Calculations on intermetallic Ta4Mo3 (No. 191) with AM05 (remark: without LO-TO splitting) yield a highest Γ-point phonon frequency of 337 cm⁻¹.